Computed values

Formula  Space group  System  Functional  Remark  Result  experiment
MnNi4  No. 87  -  r2SCAN, quasi-harmonic to first order, at constant pressure, with the electrons' part, if any  -  r2SCAN-calculated heat capacity Cp at 300 K 120.0 J/(mol K)  -
Sc3AuSi3  No. 12  -  DFT (r2SCAN)  -  E above hull 28 meV per atom; cohesive energy 5.03 eV/atom; electronic density of states at the Fermi level N(EF) 0.45 per eV per atom; bare Sommerfeld coefficient 7.49 mJ/(mol K²); D_calc 5.51 g/cm3; formation energy E_f calculated with spin–orbit coupling (SOC) -0.828 eV/atom  -
ScPd2Ge3  No. 139  -  DFT (r2SCAN)  -  E above hull 128 meV per atom; cohesive energy 4.48 eV/atom; electronic density of states at the Fermi level N(EF) 0.44 per eV per atom; bare Sommerfeld coefficient 6.24 mJ/(mol K²); D_calc 7.44 g/cm3  -
Ba8Rh3RuO16  No. 139  -  DFT (r2SCAN)  -  E above hull 0.0 meV per atom; cohesive energy 5.22 eV/atom; electronic density of states at the Fermi level N(EF) 0.28 per eV per atom; bare Sommerfeld coefficient 18.5 mJ/(mol K²); D_calc 6.84 g/cm3  -
Ti2Co3In  No. 123  -  DFT (r2SCAN)  -  E above hull 35 meV per atom; cohesive energy 4.62 eV/atom; electronic density of states at the Fermi level N(EF) 0.34 per eV per atom; bare Sommerfeld coefficient 4.80 mJ/(mol K²); D_calc 7.69 g/cm3  -
Ba10As4O3  No. 139  -  r2SCAN+rVV10  -  E above hull 61 meV per atom; cohesive energy 4.29 eV/atom; electronic density of states at the Fermi level N(EF) 0.45 per eV per atom; bare Sommerfeld coefficient 17.9 mJ/(mol K²); D_calc 5.51 g/cm3  -
Co2PtTe6  No. 162  -  PBEsol+DMFT  -  Sommerfeld constant 12.528 mJ/(mol K²)  -
LaGaSe2  No. 6  -  r2SCAN+rVV10  -  isochoric heat capacity CV at T = 50 K 39.2 J/(mol K); isochoric heat capacity CV at T = 100 K 74.4 J/(mol K); isochoric heat capacity CV at T = 200 K 92.0 J/(mol K); isochoric heat capacity CV at T = 298 K 96.0 J/(mol K); isochoric heat capacity CV at T = 600 K 98.8 J/(mol K); isochoric heat capacity CV at T = 1000 K 99.6 J/(mol K)  -
W2MoPt  P4/mmm  -  PBEsol+DMFT  -  Sommerfeld constant 7.748 mJ/(mol K²)  -
Cr2(PO4)3  R-3c  -  r2SCAN+U  -  isochoric heat capacity CV at T = 50 K 41 J/(mol K); isochoric heat capacity CV at T = 100 K 107 J/(mol K); isochoric heat capacity CV at T = 200 K 214 J/(mol K); isochoric heat capacity CV at T = 298 K 280 J/(mol K); isochoric heat capacity CV at T = 600 K 369 J/(mol K); isochoric heat capacity CV at T = 1000 K 401 J/(mol K)  -
NiGa5  No. 140  -  DFT (r2SCAN)  -  isochoric heat capacity CV at T = 50 K 54.6 J/(mol K); isochoric heat capacity CV at T = 100 K 107.4 J/(mol K); isochoric heat capacity CV at T = 200 K 136.8 J/(mol K); isochoric heat capacity CV at T = 298 K 143.4 J/(mol K); isochoric heat capacity CV at T = 600 K 148.2 J/(mol K); isochoric heat capacity CV at T = 1000 K 148.8 J/(mol K)  -
ordered Hg0.5Zn0.5Se2C2N2  No. 82  -  DFT (r2SCAN)  -  isochoric heat capacity CV at T = 50 K 53.9 J/(mol K); isochoric heat capacity CV at T = 100 K 87.5 J/(mol K); isochoric heat capacity CV at T = 200 K 120.4 J/(mol K); isochoric heat capacity CV at T = 298 K 136.5 J/(mol K); isochoric heat capacity CV at T = 600 K 154.0 J/(mol K); isochoric heat capacity CV at T = 1000 K 163.1 J/(mol K)  -
Ca3ZrPd4  No. 123  -  DFT (r2SCAN)  -  E above hull 12 meV per atom; cohesive energy 4.22 eV/atom; electronic density of states at the Fermi level N(EF) 0.44 per eV per atom; bare Sommerfeld coefficient 8.32 mJ/(mol K²); D_calc 6.30 g/cm3  -
Ra4UN4  No. 12  -  r2SCAN+rVV10  -  E above hull 0.0 meV per atom; cohesive energy 4.45 eV/atom; electronic density of states at the Fermi level N(EF) 0.30 per eV per atom; bare Sommerfeld coefficient 6.30 mJ/(mol K²); D_calc 7.93 g/cm3; formation energy E_f calculated with spin–orbit coupling (SOC) -0.929 eV/atom  -
ScTa4C5  R-3m  -  DFT (r2SCAN)  -  E above hull 34 meV per atom; cohesive energy 8.15 eV/atom; electronic density of states at the Fermi level N(EF) 0.26 per eV per atom; bare Sommerfeld coefficient 6.2 mJ/(mol K²); D_calc 12.14 g/cm3; formation energy E_f calculated with spin–orbit coupling (SOC) -0.753 eV/atom  -
Hf3Nb2Ga3  No. 193  -  DFT (r2SCAN)  -  E above hull 0.0 meV per atom; cohesive energy 5.59 eV/atom; electronic density of states at the Fermi level N(EF) 0.36 per eV per atom; bare Sommerfeld coefficient 6.80 mJ/(mol K²); D_calc 10.52 g/cm3; formation energy E_f calculated with spin–orbit coupling (SOC) -0.537 eV/atom  -
KNaCdO2  No. 15  -  DFT (r2SCAN)  -  isochoric heat capacity CV at T = 50 K 32.5 J/(mol K); isochoric heat capacity CV at T = 100 K 66.0 J/(mol K); isochoric heat capacity CV at T = 200 K 99.0 J/(mol K); isochoric heat capacity CV at T = 298 K 111.0 J/(mol K); isochoric heat capacity CV at T = 600 K 121.0 J/(mol K); isochoric heat capacity CV at T = 1000 K 123.5 J/(mol K)  -
germania (GeO2)  No. 70  -  PET-OMAD-S (machine-learned potential)  -  αV/3 (300 K) 4.814 ppm/K; average Grüneisen parameter at 300 K 0.910; heat capacity Cp at 300 K 53.16 J/(mol K); absolute entropy at 298.15 K 45.93 J/(mol K)  GeO2 (amorphous): Grüneisen parameter 0.2 (293 K); GeO2 (amorphous, glass): linear thermal expansion coefficient 7.63 10⁻⁶/K (298 to 573 K); GeO2 (phase not stated): heat capacity 52.1 J/(mol K) (298 K), standard entropy 55.3 J/(mol K) (298 K)
CoPtZn2  No. 225  -  PBEsol+DMFT  -  Sommerfeld constant 7.548 mJ/(mol K²)  -
HfTi2N4  No. 63  -  PET-MAD, harmonic, on a structure that the potential relaxed and DFT didn't  -  upper-to-lower edge frequency ratio of the lowest phonon band gap (machine-learning potential, 1 if no gap) 1; ZPE (MLIP) 73.3 meV per atom; vibrational contribution to the entropy at T = 298 K (ML potential) 119.0 J/(mol K)  -
CsTbZnSe3  Cmcm  -  r2SCAN+rVV10  -  isochoric heat capacity CV at T = 50 K 68.4 J/(mol K); isochoric heat capacity CV at T = 100 K 115.2 J/(mol K); isochoric heat capacity CV at T = 200 K 139.2 J/(mol K); isochoric heat capacity CV at T = 298 K 144.6 J/(mol K); isochoric heat capacity CV at T = 600 K 148.2 J/(mol K); isochoric heat capacity CV at T = 1000 K 149.4 J/(mol K)  -
Rb2Pa2PuTe6  C2/m  -  r2SCAN+rVV10  -  E above hull 19 meV per atom; cohesive energy 4.33 eV/atom; electronic density of states at the Fermi level N(EF) 0.52 per eV per atom; bare Sommerfeld coefficient 13.4 mJ/(mol K²); D_calc 6.01 g/cm3; formation energy E_f calculated with spin–orbit coupling (SOC) -1.209 eV/atom  -
PdIn2  No. 225  -  DFT (r2SCAN)  -  αV/3 (300 K) 14.10 ppm/K; average Grüneisen parameter at 300 K 2.036; heat capacity Cp at 300 K 75.54 J/(mol K); absolute entropy at 298.15 K 128.34 J/(mol K)  -
Mo2Co3Ir3  No. 6  -  DFT (r2SCAN)  -  E above hull 70 meV per atom; cohesive energy 6.00 eV/atom; electronic density of states at the Fermi level N(EF) 0.54 per eV per atom; bare Sommerfeld coefficient 10.16 mJ/(mol K²); D_calc 14.89 g/cm3; formation energy E_f calculated with spin–orbit coupling (SOC) -0.153 eV/atom  -
amorphous Sn0.75Zn0.14In0.11O1.805  -  -  r2SCAN+rVV10  a learned potential made the glass  phonon contribution to the entropy at 300 K 2.43 k_B per atom; ZPE 67.0 meV per atom  -
CoPt2  No. 8  -  DFT (r2SCAN)  -  E above hull 101 meV per atom; cohesive energy 5.41 eV/atom; electronic density of states at the Fermi level N(EF) 0.74 per eV per atom; bare Sommerfeld coefficient 5.25 mJ/(mol K²); D_calc 17.5 g/cm3; formation energy E_f calculated with spin–orbit coupling (SOC) -0.038 eV/atom  -
L12 Fe3Ge  -  +2% uniaxial deformation along [001]  PBEsol+DMFT  -  Sommerfeld constant 95.08 mJ/(mol K²)  -
Y3RhPd  No. 2  -  DFT (r2SCAN)  -  E above hull 45 meV per atom; cohesive energy 5.10 eV/atom; electronic density of states at the Fermi level N(EF) 0.71 per eV per atom; bare Sommerfeld coefficient 8.40 mJ/(mol K²); D_calc 6.57 g/cm3  -
FeAgO4  I41/a  -  PBEsol+DMFT  -  Sommerfeld constant 11.604 mJ/(mol K²)  -
FeCo4  No. 166  -  DFT (r2SCAN)  -  E above hull 9 meV per atom; cohesive energy 4.79 eV/atom; electronic density of states at the Fermi level N(EF) 0.71 per eV per atom; bare Sommerfeld coefficient 8.40 mJ/(mol K²); D_calc 8.68 g/cm3  -
Tl2CdSnS4  I-42m  -  r2SCAN+rVV10  -  phonon contribution to the entropy (T = 50 K) 81.6 J/(mol K); phonon contribution to the entropy (T = 100 K) 160.0 J/(mol K); phonon contribution to the entropy (T = 200 K) 270.4 J/(mol K); phonon contribution to the entropy (T = 298 K) 343.2 J/(mol K); phonon contribution to the entropy (T = 600 K) 478.4 J/(mol K); phonon contribution to the entropy (T = 1000 K) 579.2 J/(mol K)  -
ZrNi9Sn2  P4/mmm  -  DFT (r2SCAN)  -  E above hull 12 meV per atom; cohesive energy 4.74 eV/atom; electronic density of states at the Fermi level N(EF) 0.32 per eV per atom; bare Sommerfeld coefficient 8.9 mJ/(mol K²); D_calc 9.39 g/cm3; formation energy E_f calculated with spin–orbit coupling (SOC) -0.228 eV/atom  -